First-principles data

YCo2Al in Pmma, no. 51 was studied in DFT (r2SCAN), where its energy above the convex hull equals 32 meV per atom, its cohesive energy equals 4.59 eV atom⁻¹, its electronic DOS g(EF) equals 0.64 per eV per atom, its Sommerfeld parameter γ from the bare DOS at EF equals 6.04 mJ/(mol K²) and its ρ equals 5.79 g/cc.
Within DFT (r2SCAN), Pt6Zn5Al in Immm, no. 71 is found to have an energy above the convex hull of 0.0 meV per atom, a cohesive energy of 4.47 eV atom⁻¹, an electronic DOS g(EF) of 0.18 per eV per atom, a Sommerfeld parameter γ from the bare DOS at EF of 5.0 mJ/(mol K²), a ρ of 14.89 g/cc and a spin-orbit-corrected formation energy per atom of -0.688 eV atom⁻¹.
ScCoPdSn in F-43m, no. 216 was studied in DFT (r2SCAN), where its energy above the convex hull equals 53 meV per atom, its cohesive energy equals 4.64 eV atom⁻¹, its electronic DOS g(EF) equals 0.39 per eV per atom, its Sommerfeld parameter γ from the bare DOS at EF equals 3.64 mJ/(mol K²), its ρ equals 8.24 g/cc and its spin-orbit-corrected formation energy per atom equals -0.604 eV atom⁻¹.
Within DFT (r2SCAN), La3MgAl2 in P-3m1, no. 164 is found to have an energy above the convex hull of 43 meV per atom, a cohesive energy of 3.76 eV atom⁻¹, an electronic DOS g(EF) of 0.59 per eV per atom, a Sommerfeld parameter γ from the bare DOS at EF of 8.34 mJ/(mol K²) and a ρ of 4.75 g/cc.
La2RhPd4Sb3 in P-4m2 was studied in DFT (r2SCAN), where its energy above the convex hull equals 109 meV per atom, its cohesive energy equals 4.56 eV atom⁻¹, its electronic DOS g(EF) equals 0.69 per eV per atom, its Sommerfeld parameter γ from the bare DOS at EF equals 16.3 mJ/(mol K²), its ρ equals 8.97 g/cc and its spin-orbit-corrected formation energy per atom equals -0.823 eV atom⁻¹.
RhO2 in Pa-3 was studied in PBEsol+DMFT, where its γ equals 10.557 mJ/(mol K²).
Within PBEsol+DMFT, Co5Cu in P-6m2 is found to have a γ of 66.90 mJ/(mol K²).
Within PBEsol+DMFT, δ-MoN in P63mc is found to have a γ of 1.846 mJ/(mol K²).
Ba3Pd2Zn4 in C2/m, no. 12 was studied in DFT (r2SCAN), where its energy above the convex hull equals 33 meV per atom, its cohesive energy equals 2.66 eV atom⁻¹, its electronic DOS g(EF) equals 0.68 per eV per atom, its Sommerfeld parameter γ from the bare DOS at EF equals 14.40 mJ/(mol K²) and its ρ equals 6.02 g/cc.
Within DFT (r2SCAN), Cs2TlPdF6 in Fm-3m, no. 225 is found to have an energy above the convex hull of 29 meV per atom, a cohesive energy of 3.55 eV atom⁻¹, an electronic DOS g(EF) of 0.15 per eV per atom, a Sommerfeld parameter γ from the bare DOS at EF of 3.6 mJ/(mol K²), a ρ of 5.82 g/cc and a spin-orbit-corrected formation energy per atom of -2.248 eV atom⁻¹.
Within DFT (r2SCAN), D03 Ta3W in Fm-3m, no. 225 is found to have an isobaric heat capacity at 300 K of 100.0 J/(mol K), a specific heat c at T = 300 K of 0.138 J g⁻¹ K⁻¹ and an electronic part of the specific heat of 2.8 J/(mol K).
Within DFT (r2SCAN), Sc8P3Te4S in R-3m, no. 166 is found to have an energy above the convex hull of 34 meV per atom, a cohesive energy of 5.02 eV atom⁻¹, an electronic DOS g(EF) of 0.43 per eV per atom, a Sommerfeld parameter γ from the bare DOS at EF of 16.2 mJ/(mol K²), a ρ of 4.74 g/cc and a spin-orbit-corrected formation energy per atom of -1.612 eV atom⁻¹.